| Formula | Symmetry | Functional | Remark | Result |
|---|---|---|---|---|
| KMgNiF₆ | Imma | DFT (r2SCAN) | - | magnetic moment 0.00 μB/formula unit |
| ReFe₂Si | Fm3̄m | WC | another spin order may be lower | magnetic moment 2.60 μB/formula unit |
| RbRuF₆ | R3̄m | vdW-DF2 | other calculations of this phase find no net moment | total spin moment 3.00 μB per formula unit |
| LaCr12B6 | R-3m | DFT-PBEsol | - | magnetic moment 0.00 μB/formula unit |
| SrCa3Ni | Pm-3m | DFT (r2SCAN) | - | total magnetization 0.34 μB per formula unit |
| antiperovskite Ba3SnO | Pm-3m | r²SCAN+rVV10 | - | total spin moment 0.00 μB/formula unit |
| YNbN₂I₂ | P2₁/m | r²SCAN+D4 | - | total spin moment 0.00 μB per formula unit |
| NbI₃Br₂ | P1̄ | r²SCAN+D4 | - | total magnetic moment per formula unit 0.00 μB |
| NiPd₂F₆ | Pbcn | r²SCAN+U | - | net magnetic moment 0.00 μB/formula unit |
| antiperovskite Fe3RhN | Pm-3m | DFT (r2SCAN) | - | net magnetic moment 9.61 μB/formula unit |
| Th₃Ga₂ | P4/mbm | DFT (r2SCAN) | the magnetic order is undecided | net moment per formula unit 1.2 μB |
| CaMn₂SnO₆ | R3 | r²SCAN+U | the magnetic order is undecided | total magnetic moment 0.00 μB per formula unit |
| beta-MoSi2 | P6222 | DFT (r2SCAN) | - | net moment 0.00 μB/formula unit |
| LiAg₂Sb | Cmcm | DFT (r2SCAN) | - | total magnetization per formula unit 0.00 μ_B |
| Tb₅Ni₂Pb | I4/mcm | DFT (r2SCAN) | 4f moments left out; the magnetic order is undecided | total spin moment per formula unit 0.47 μB |
| SrIn₂P₂ | P6₃/mmc | hybrid DFT (HSE06) | - | net moment per formula unit 0.00 μB |